Crystal	Method	Remark	Result
cubic NbRuSb (110) on a cubic MgRh2O4 (110) substrate	r2SCAN+rVV10	-	work of separation 3.23 J/m²; shortest film–substrate distance 1.97 Å; interface dipole barrier -0.29 eV
hexagonal Ti2AlC (0001) on a cubic HfO2 (111) substrate	r2SCAN+rVV10	this method failed a lab check: work of separation	work of separation 2.19 J/m²
P63/mmc Zr(10-10) on P63/mmc MnTe(10-12)	r2SCAN+rVV10	this method failed a lab check: work of separation	work of separation 2.28 J/m²
aragonite-type LaBO3 (100) on a hexagonal WSe2 (0001) substrate, lattice match 2	r2SCAN+rVV10	-	work of separation 0.362 J/m²; shortest film–substrate distance 2.86 Å; interface dipole barrier 0.0417 eV
P63/mmc Cr2AlC(0001) on Cmcm YGe(001)	r2SCAN+rVV10	-	work of separation 3.04 J/m²; shortest film–substrate distance 2.41 Å; contact potential Vc 1.50 eV
Li (110) on TaSi2 (10−11) (C40 type)	r2SCAN+rVV10	this method failed its lab check	work of separation 1.95 J/m²; min(W_sep, 2γ_metal) 1.10 J/m²; angle of contact 0 deg
trigonal SrMg2N2 (0001) on a tetragonal CuGaS2 (101) substrate	r2SCAN+rVV10	-	work of separation 1.09 J/m²; shortest film–substrate distance 1.84 Å; interface dipole barrier -2.09 eV
Pm-3m YAg(110) on P63/mmc MnSb(10-10)	r2SCAN+rVV10	-	work of separation 1.78 J/m²; shortest film–substrate distance 2.77 Å; contact potential Vc -1.23 eV
trigonal SrMg2Bi2 (0001) on a rhombohedral Bi2Te2S (0001) substrate	r2SCAN+rVV10	-	work of separation 0.375 J/m²; shortest film–substrate distance 3.08 Å
cubic Mg3NF3 (100) on a cubic Ge (110) substrate, lattice match 2	r2SCAN+rVV10	-	work of separation 0.444 J/m²; shortest film–substrate distance 2.08 Å; interface dipole barrier -1.79 eV
tetragonal YSi2 (001) on a pyrite-type RuSe2 (100) substrate	r2SCAN+rVV10	this method failed a lab check: work of separation	work of separation 1.62 J/m²
Fd-3m CoAl2O4(100) on P4mm BaTiO3(100)	r2SCAN+rVV10	-	work of separation 2.17 J/m²; shortest film–substrate distance 1.76 Å; interface dipole barrier -0.04 eV
monoclinic Ga2O3 (100) on a cubic Si (100) substrate	r2SCAN+rVV10	-	work of separation 1.10 J/m²; shortest cross-interface distance d_min 1.64 Å; interface dipole potential step -0.32 eV
cubic LaPt2 (111) on a hexagonal AlN (11-20) substrate	r2SCAN+rVV10	this method failed a lab check: work of separation	work of separation 2.37 J/m²
tetragonal AlGaAs2 (100) [zincblende (110)] on a tetragonal SnO2 (110) substrate, lattice match 3	r2SCAN+rVV10	-	work of separation 1.67 J/m²; shortest film–substrate distance 1.75 Å; interface dipole barrier -1.18 eV
marcasite-type OsSb2 (110) on a zinc-blende AlSb (110) substrate	r2SCAN+rVV10	-	work of separation 0.77 J/m²; shortest film–substrate distance 2.73 Å; interface dipole barrier -0.20 eV
In (101) on Ta3N5 (110) (pseudobrookite type)	r2SCAN+rVV10	this method failed its lab check	work of separation 0.89 J/m²; min(W_sep, 2γ_metal) 0.89 J/m²; angle of contact 43 deg
Fm-3m Pd(100) on Fm-3m ScSe(100)	r2SCAN+rVV10	-	work of separation 3.09 J/m²; shortest film–substrate distance 2.71 Å; contact potential Vc 2.20 eV
cubic VN (100) on a rhombohedral SrSn2As2 (0001) substrate	r2SCAN+rVV10	-	work of separation 0.561 J/m²; shortest film–substrate distance 2.80 Å; contact potential Vc -0.0466 eV
orthorhombic Bi2GeO5 (100) on a cubic Si (100) substrate	r2SCAN+rVV10	-	work of separation 2.82 J/m²; shortest film–substrate distance 1.63 Å; interface dipole barrier 1.17 eV
wolframite InNbO4 (110) on a rhombohedral InF3 (10-14) substrate	r2SCAN+rVV10	-	work of separation 2.24 J/m²; shortest film–substrate distance 2.09 Å; interface dipole barrier -2.94 eV
cubic TiRu (111) on a hexagonal Ru (0001) substrate	r2SCAN+rVV10	-	work of separation 4.68 J/m²; shortest film–substrate distance 2.43 Å; contact potential Vc -0.815 eV
Sn (100) on Hf-terminated SrHfO3 (101) (orthorhombic perovskite type)	r2SCAN+rVV10	this method failed a lab check: a work of adhesion's change between two substrates	work of separation 0.66 J/m²; min(W_sep, 2γ_metal) 0.66 J/m²; angle of contact 84 deg
half-Heusler HoNiSb (110) on a cubic InSb (110) substrate	r2SCAN+rVV10	-	work of separation 1.75 J/m²; shortest film–substrate distance 2.63 Å; interface dipole barrier -0.36 eV